DFT results

## Na3TlF7 (space group Cm)
r2SCAN meta-GGA results
DOS at the Fermi level: 0.067 per eV per atom

## V2Fe (space group I4/mmm)
PBEsol+DMFT results
largest long-lived d-shell local moment in the paramagnetic state: 0.375 μB
maximum equal-time d-shell moment: 1.863 μB
m*/m_band: 1.488

## TbSnGe (space group Cmcm)
r2SCAN meta-GGA results
G: 45.4 GPa
Young's modulus (Y): 112 GPa
Poisson ratio (ν): 0.24
ρ: 8.12 g cm⁻³
modulus of hydrostatic compression: 68.8 GPa
A_U: 0.71

## Mg2Ni5P3 (space group Cmc21)
r2SCAN meta-GGA results
ΔE_f: -0.53 eV atom⁻¹

## rubidium platinocyanide (space group Imma)
r2SCAN meta-GGA results
r2SCAN high-frequency relative permittivity: 2.58

## indium orthoniobate (space group P2/c)
r2SCAN0 results
ΔE_f: -2.55 eV atom⁻¹

## LGS (space group P3)
r2SCAN meta-GGA results
remark: signs depend on the cell's orientation
linear electrooptic coefficient r13 (ionic term): 6.46 pm/V
linear electrooptic coefficient r33 (ionic term): 5.99 pm/V
linear electrooptic coefficient r11 (ionic term): 2.74 pm/V
linear electrooptic coefficient r41 (ionic term): -1.68 pm/V
linear electrooptic coefficient r22 (ionic term): 1.31 pm/V
linear electrooptic coefficient r51 (ionic term): 0.29 pm/V

## CsYZnSe3 (space group Cmcm)
GW (G₀W₀@r2SCAN) results
computed band gap E_g: 3.81 eV
observed: optical gap 2.41 eV (orthorhombic, (010) face)

## SCOC (space group I4/mmm), 300 K
r2SCAN meta-GGA results
lattice thermal conductivity (κ_l) along [100]: 5.6 W/m-K
κ_ph ∥ b: 5.6 W/m-K
κ_ph ∥ c: 1.2 W/m-K

## NdCr2Si2 (space group I4/mmm)
r2SCAN meta-GGA results
G: 70.9 GPa
Young's modulus (Y): 171 GPa
Poisson ratio (ν): 0.21
ρ: 5.63 g cm⁻³
modulus of hydrostatic compression: 96.6 GPa
A_U: 0.34

## SbSeI (space group Pnma), on the r2SCAN+rVV10 structure
mBJ results
computed smallest direct band-gap energy E_g,dir: 1.80 eV

## Mg6Au5Ge (space group Cmmm)
r2SCAN meta-GGA results
ρλ along the worst axis: 13.9 ×10⁻¹⁶ Ω m²